DFT-r2SCAN gives Rh5Sn (space group R32) a unit-cell volume (hexagonal axes, 18 atoms) of 264.0 Å³ and a volume per atom of 14.67 Å³.
DFT-r2SCAN gives Li2TaNbO6 (space group R3) a volume of the conventional unit cell (hexagonal axes, 30 atoms) of 315.9 Å³.